r²SCAN+rVV10 run on ITaTe₄ in P1̄, #2 finished: quadrupole coupling size (I) = 573 MHz, highest NQR line (I) = 170 MHz
DFT-r2SCAN run on BCoMo in Pnma, #62 finished: quadrupole coupling size (Co) = 24.4 MHz, highest NQR line (Co) = 5.13 MHz, field gradient Vzz (B) = -0.27 ×10²¹ V/m², field gradient's asymmetry (B) = 0.17, quadrupole coupling size (B) = 0.267 MHz, highest NQR line (B) = 0.134 MHz
DFT-r2SCAN run on CMn₂Si₂Th₂ in C2/m, #12 finished: quadrupole coupling size (Mn) = 37.6 MHz, highest NQR line (Mn) = 11.1 MHz, field gradient Vzz (Si) = 4.05 ×10²¹ V/m², field gradient's asymmetry (Si) = 0.16, field gradient Vzz (C) = -1.43 ×10²¹ V/m², field gradient's asymmetry (C) = 0.56
r²SCAN+rVV10 run on Cs₃H₆KRb₂ in C2/m, #12 finished: quadrupole coupling size (K) = 1.12 MHz, highest NQR line (K) = 0.569 MHz
r²SCAN+U run on CaNiSnO(PO4)2 in Pnma finished: quadrupole coupling size (Ni) = 19.9 MHz, highest NQR line (Ni) = 10.4 MHz, field gradient Vzz (Sn) = -15.4 ×10²¹ V/m², field gradient's asymmetry (Sn) = 0.23
r²SCAN+U+rVV10 run on Cl₈NaV₃ in R3̄m, #166 finished: quadrupole coupling size (V) = 1.93 MHz, highest NQR line (V) = 0.405 MHz
r²SCAN+rVV10 run on K2ZrAs2S6 in P-3 finished: quadrupole coupling size (Zr) = 3.05 MHz, highest NQR line (Zr) = 0.915 MHz, field gradient Vzz (As) = -17.7 ×10²¹ V/m², field gradient's asymmetry (As) = 0.00, quadrupole coupling size (As) = 133 MHz, highest NQR line (As) = 66.5 MHz
DFT-r2SCAN run on MnNiTa in Imma, #74 finished: quadrupole coupling size (Mn) = 13.7 MHz, highest NQR line (Mn) = 3.83 MHz, field gradient Vzz (Ni) = 1.90 ×10²¹ V/m², field gradient's asymmetry (Ni) = 0.98, quadrupole coupling size (Ni) = 7.44 MHz, highest NQR line (Ni) = 4.27 MHz
DFT-r2SCAN run on BeGa₂La₂O₇ in P4̄2₁m, #113 finished: quadrupole coupling size (Be) = 0.026 MHz, highest NQR line (Be) = 0.013 MHz, field gradient Vzz (Ga) = 4.37 ×10²¹ V/m², field gradient's asymmetry (Ga) = 0.69, quadrupole coupling size (Ga) = 18.1 MHz, highest NQR line (Ga) = 9.72 MHz
DFT-r2SCAN run on KPt4Ge4 in I422 finished: quadrupole coupling size (Ge) = 28.7 MHz, highest NQR line (Ge) = 4.69 MHz
r²SCAN+rVV10 run on CsRb2TcBr8 in P2/m finished: quadrupole coupling size (Rb) = 8.44 MHz, highest NQR line (Rb) = 4.25 MHz, field gradient Vzz (Tc) = -0.72 ×10²¹ V/m², field gradient's asymmetry (Tc) = 0.92, quadrupole coupling size (Tc) = 2.25 MHz, highest NQR line (Tc) = 0.348 MHz
DFT-r2SCAN run on Ni5AlB2 in Immm finished: quadrupole coupling size (B) = 0.363 MHz, highest NQR line (B) = 0.183 MHz
DFT-r2SCAN run on FeNb₂V in P4/mmm, #123 finished: quadrupole coupling size (V) = 2.45 MHz, highest NQR line (V) = 0.524 MHz, field gradient Vzz (Fe) = 2.86 ×10²¹ V/m², field gradient's asymmetry (Fe) = 0.00
DFT-r2SCAN run on NiO₂Rb₃ in P4₁2₁2, #92 finished: quadrupole coupling size (O) = 2.59 MHz, highest NQR line (O) = 0.769 MHz
DFT-r2SCAN run on Br₂F₄IrRb₂ in I4/mmm, #139 finished: quadrupole coupling size (Br) = 334 MHz, highest NQR line (Br) = 167 MHz, field gradient Vzz (F) = 15.8 ×10²¹ V/m², field gradient's asymmetry (F) = 0.54
DFT-r2SCAN run on Ga₃MoTi₄ in I4/mmm, #139 finished: quadrupole coupling size (Mo) = 0.648 MHz, highest NQR line (Mo) = 0.194 MHz
r²SCAN+U+rVV10 run on Cl₆KTi₂ in C2/m, #12 finished: quadrupole coupling size (Ti) = 31.5 MHz, highest NQR line (Ti) = 6.36 MHz
DFT-r2SCAN run on NaORb in P4/nmm, #129 finished: quadrupole coupling size (Na) = 1.52 MHz, highest NQR line (Na) = 0.762 MHz, field gradient Vzz (O) = 0.25 ×10²¹ V/m², field gradient's asymmetry (O) = 0.00, quadrupole coupling size (O) = 0.155 MHz, highest NQR line (O) = 0.046 MHz
DFT-r2SCAN run on Au₄GaLa₂Si₃ in P4̄m2, #115 finished: quadrupole coupling size (Ga) = 29.1 MHz, highest NQR line (Ga) = 14.5 MHz
r²SCAN+U run on CrO₆V₂ in C2/m, #12 finished: quadrupole coupling size (V) = 9.08 MHz, highest NQR line (V) = 1.77 MHz
r²SCAN+rVV10 run on Br₂ILa in Cmcm, #63 finished: quadrupole coupling size (I) = 402 MHz, highest NQR line (I) = 117 MHz, field gradient Vzz (Br) = -8.52 ×10²¹ V/m², field gradient's asymmetry (Br) = 0.46, quadrupole coupling size (Br) = 63.6 MHz, highest NQR line (Br) = 32.9 MHz
DFT-r2SCAN run on double perovskite EuO₆RuSr₂ finished: quadrupole coupling size (Ru) = 11.8 MHz, highest NQR line (Ru) = 3.48 MHz
r²SCAN+U run on BaNiO₂ in Cmcm, #63 finished: quadrupole coupling size (Ni) = 74.7 MHz, highest NQR line (Ni) = 37.5 MHz, field gradient Vzz (O) = -9.06 ×10²¹ V/m², field gradient's asymmetry (O) = 0.12, quadrupole coupling size (O) = 5.61 MHz, highest NQR line (O) = 1.68 MHz
DFT-r2SCAN run on InLa₂Ni in P4/mmm, #123 finished: quadrupole coupling size (Ni) = 0.401 MHz, highest NQR line (Ni) = 0.200 MHz, field gradient Vzz (In) = -11.4 ×10²¹ V/m², field gradient's asymmetry (In) = 0.00, quadrupole coupling size (In) = 212 MHz, highest NQR line (In) = 35.3 MHz